Computed values

| Formula | Space group | Case | Method | Remark | Result |
|---|---|---|---|---|---|
| ZnAlSbTe | Pmm2, orthorhombic | (010) face | band alignment in G0W0 (on r2SCAN's bands) | from the mean of two faces 0.4 eV apart | surface ionisation energy by G0W0 at the most stable face 5.60 eV; surface electron affinity by G0W0 3.99 eV |
| AgMg2InTe4 | I-42m, tetragonal | (110) face | band alignment in G0W0 (on r2SCAN's bands) | - | surface ionisation energy by G0W0 at the most stable face 6.59 eV; surface electron affinity by G0W0 4.17 eV |
| ordered BaGe0.5Si1.5O5 | P21, monoclinic | (001) face | band alignment in G0W0 (on r2SCAN's bands) | from the mean of two faces 1.9 eV apart; a learned potential puts a cut that couldn't be used 0.61 J/m² lower | surface ionisation energy by G0W0 at the most stable face 8.61 eV; surface electron affinity by G0W0 at the most stable face 1.07 eV |
| YInO3 | P63cm | (11-20) surface | band alignment in G0W0 (on r2SCAN's bands) | - | surface ionisation energy by G0W0 at the most stable face 7.20 eV |